DFT results

rhombohedral TlPuBr6 (R-3) by r²SCAN+rVV10 -> distance to the next valence band of its spin 0.00 eV
SrAl2 (P6/mmm) by DFT-r2SCAN -> density of states within about 0.2 eV of the Fermi level 0.470 states/eV per atom, mean Fermi velocity 6.854 10⁵ m/s